BaYTl2 (space group P4/mmm), (102) surface by r²SCAN -> surface energy σ 0.66 J m-2
TaNbO4 (space group C2/m), (100) surface, ending in O over Nb by r²SCAN -> surface energy σ 1.31 J m-2
monoclinic Y₂MnCrO₆(010) surface (space group No. 14), terminated by 2 O over Y, pattern: 1 of 2 that end so by r2SCAN+U -> surface energy σ 1.40 J m-2
triclinic AgFeV₂O₇(010) surface (space group No. 2), terminated by O over AgFeO₂, O and O by r2SCAN+U -> surface energy σ 0.40 J m-2
orthorhombic AgCu₅(010) surface (space group No. 65), 21.9 Å thick layer by BEEF-vdW (remark: doubtful: it includes the strain energy of another functional's geometry) -> surface energy σ 1.43 J m-2
nitratine (sodium nitrate), (011̄8)-oriented surface by r²SCAN -> surface energy σ 0.29 J m-2
Cr23C6-type Co₂₃B₆(111) surface by r²SCAN -> surface energy σ 2.40 J m-2
Y3Cu2 (space group Cmmm), (010) surface by r²SCAN -> surface energy σ 0.98 J m-2
orthorhombic YPdGa₂(010) surface (space group No. 63), terminated by Y over 2 Ga by r²SCAN -> surface energy σ 1.22 J m-2
rhombohedral RaCN₂(011̄2) surface (space group No. 166) by r2SCAN+rVV10 -> surface energy σ 0.30 J m-2
NbMn2 (space group P63/mmc), (10-10) surface, ending in Mn over 2 Nb by r²SCAN -> surface energy σ 2.24 J m-2
orthorhombic HoErOsB₆(231) surface (space group No. 55) by r2SCAN+rVV10 -> surface energy σ 2.80 J m-2
hexagonal Ru₃Co(101̄0) surface (space group No. 194), 9.1 Å thick layer by MACE-MPA-0 (machine-learned potential) -> surface energy σ 2.59 J m-2
MgGeN2 (space group I-42d), (110) surface, 5.0 Å film by LDA -> surface energy σ 2.14 J m-2
TaNi3 (space group Pmmn), (010) surface, ending in half a plane of Ni over TaNi by r²SCAN -> surface energy σ 2.88 J m-2
triclinic Li₃Ni₇TiO₁₁(011̄) surface (space group No. 1) by r²SCAN (remark: may be polar) -> surface energy σ 1.38 J m-2
orthorhombic PdSn(001) surface, terminated by Sn over Pd by r²SCAN -> surface energy σ 1.04 J m-2
orthorhombic Ca₂SnSe₄(010) surface (space group No. 65) by r2SCAN+rVV10 -> surface energy σ 0.43 J m-2
rhombohedral Ta₂Co₃Au₂(0001) surface (space group No. 166), 19.9 Å thick layer by EAM (force field) -> surface energy σ 0.70 J m-2
tetragonal Fe₁₁Ru₅(201) surface (space group No. 123) by r²SCAN -> surface energy σ 2.72 J m-2
ZrNiGe (space group Pnma), (010) surface, 3.9 Å film by PET-OMat-S (machine-learned potential) -> surface energy σ 1.77 J m-2
rhombohedral Er₇FeI₁₂(101̄0) surface (space group No. 148) by r²SCAN -> surface energy σ 0.12 J m-2
hexagonal Sr₂PtIn₂As₃(101̄0) surface (space group No. 187) by r²SCAN -> surface energy σ 0.79 J m-2
Co7Ni8Ga (space group Pmm2), (112) surface by r²SCAN -> surface energy σ 2.39 J m-2
rhombohedral NaN₃ (sodium azide) (space group No. 166), (112̄0)-oriented surface, terminated by NaN₃ over NaN₃ by r²SCAN -> surface energy σ 0.25 J m-2
orthorhombic CdZn₂O₃(100) surface (space group No. 36) by r2SCAN+rVV10 -> surface energy σ 1.25 J m-2
PrRu4B4 (space group P42/n), (310) surface by LDA -> surface energy σ 2.56 J m-2
tetragonal Ba₄In₂O(001) surface (space group No. 141), 15.2 Å thick layer by HISS (remark: doubtful: it includes the strain energy of another functional's geometry) -> surface energy σ 0.56 J m-2
orthorhombic Pd₃Ge₂(130) surface (space group No. 63) by r2SCAN+rVV10 -> surface energy σ 1.26 J m-2
triclinic Na₂Cr₂O₇ (sodium bichromate) (space group No. 2), (021)-oriented surface, NSP calculation by r²SCAN -> surface energy σ 0.21 J m-2
triclinic VRu₃Ir₂(001) surface (space group No. 1) by r²SCAN -> surface energy σ 2.68 J m-2
hexagonal CaZnOS (calcium zinc oxysulfide) (space group No. 186), (213̄0)-oriented surface by r²SCAN -> surface energy σ 0.79 J m-2